We ran r²SCAN on Cr2W8N11 (Cmmm, No. 65) and found that its total spin moment per formula unit is 0.00 μB. When Cs2S2 (Immm, No. 71) is calculated with r²SCAN, the total spin moment per formula unit is 0.00 μB. When MgCuZn4O6 (P3) is calculated with PBEsol (remark: another spin order may be lower), the total spin moment per formula unit is 1.00 μB. When Zr4CrC2N3 (I4mm, No. 107) is calculated with r²SCAN (remark: not the ground state), the total spin moment per formula unit is 2.65 μB. We ran r2SCAN+rVV10 on alpha-CsPbI3 (Pm-3m, No. 221) and found that its total spin moment per formula unit is 0.00 μB. When Ba4CuCrO6 (Cmcm, No. 63) is calculated with r²SCAN, the total spin moment per formula unit is 0.00 μB. When NbO2F (Cmcm, No. 63) is calculated with r²SCAN, the total spin moment per formula unit is 0.00 μB. When Tl2HfSe3 (P21/m) is calculated with r2SCAN+rVV10, the total spin moment per formula unit is 0.00 μB. We ran r2SCAN+rVV10 on MgHfSe2 (P63/mmc, No. 194) and found that its total spin moment per formula unit is 0.00 μB. When K2ReBr2Cl4 (I4/mmm, No. 139) is calculated with r2SCAN+rVV10, the total spin moment per formula unit is 0.00 μB. When LiZnMn2S4 (Pc, No. 7) is calculated with r²SCAN, the total spin moment per formula unit is 9.00 μB. When VSnSe4 (P-1, No. 2) is calculated with r²SCAN (remark: another spin order may be lower), the total spin moment per formula unit is 1.12 μB. We ran r²SCAN on Sc4Ta2C5 (P2/m, No. 10) (remark: the magnetic order is undecided) and found that its total spin moment per formula unit is 0.45 μB. We ran r²SCAN on CdZnSeS (Pna21) and found that its total spin moment per formula unit is 0.00 μB. When K2Li2Ti3Te6 (R-3m) is calculated with r²SCAN (remark: the magnetic order is undecided), the total spin moment per formula unit is 4.00 μB. When Rh3SBr7 (P3m1, No. 156) is calculated with r2SCAN+rVV10, the total spin moment per formula unit is 0.00 μB. When Rb2CrCl4 (I4/mmm, No. 139) is calculated with PBEsol+SOC, the total spin moment per formula unit is 4.00 μB. We ran r²SCAN on FeB (R-3m, No. 166) and found that its total spin moment per formula unit is 0.00 μB. We ran PBEsol on TmZnSn (P63/mmc, No. 194) (remark: another spin order may be lower) and found that its total spin moment per formula unit is 1.24 μB. We ran PBEsol+SOC on Co4FeRu3 (Im-3m) (remark: another spin order may be lower) and found that its total spin moment per formula unit is 12.19 μB. We ran r²SCAN on Li2TiTeO6 (Pnn2, No. 34) and found that its total spin moment per formula unit is 0.00 μB. We ran r2SCAN+rVV10 on BaSrZnGa (R3m, No. 160) and found that its total spin moment per formula unit is 0.83 μB. When KBaYWO6 (F-43m) is calculated with r²SCAN, the total spin moment per formula unit is 0.00 μB. When CsCd4P3 (P4/mmm) is calculated with r2SCAN+rVV10, the total spin moment per formula unit is 0.00 μB. When SrFe3Cl12 (R3c, No. 161) is calculated with r2SCAN+U+rVV10, the total spin moment per formula unit is 14.00 μB. We ran r²SCAN on MoCu2Al (P63/mmc, No. 194) (remark: another spin order may be lower) and found that its total spin moment per formula unit is 1.23 μB. When CuSbF6 (R-3, No. 148) is calculated with rVV10, the total spin moment per formula unit is 0.16 μB. When haydeeite (Cu3Mg(OH)6Cl2) is calculated with LAK, the total spin moment per formula unit is 3.00 μB. We ran revTPSS on PdFe2Co (P-6m2, No. 187) (remark: another spin order may be lower) and found that its total spin moment per formula unit is 7.63 μB. We ran r2SCANh on BiCu16Ga15Te16S16 (P1, No. 1) and found that its total spin moment per formula unit is 0.00 μB. When CuGa3Se5 (C222, No. 21) is calculated with r2SCAN+rVV10, the total spin moment per formula unit is 0.00 μB. We ran PBEsol on Fe3Cu4Ga (P4/mmm) (remark: another spin order may be lower) and found that its total spin moment per formula unit is 6.93 μB.